crystal; symmetry; functional; hole density of states mass [m_e]; effective density of valence states at 300 K [per cm³]; distance to the next valence band [eV]
NaBr·2H2O; P21/c, no. 14; r2SCAN+rVV10; 19; 2.1e+21; 0.00
Bi2ZnF12; P-1, no. 2; r2SCAN+rVV10; 20; 2.2e+21; 0.00
C4H12N2O13Si6; C2/c, no. 15; r2SCAN+rVV10; 11; 9.5e+20; 0.00